{"formula": "AgZn5", "sg": "P-62m", "xc": "HSE12s", "unit cell volume (Z = 1) [Å³]": 92.23}